Simulation summary

Crystal, Space group, System, Functional, Hole density-of-states effective mass (HSE06) [m₀]
Si10C9, C222, carriers: holes, "HSE06 with spin-orbit coupling where it matters, at 300 K", 1.45
SnPtTe, P213, -, "HSE06 with spin-orbit coupling where it matters, at 300 K", 0.97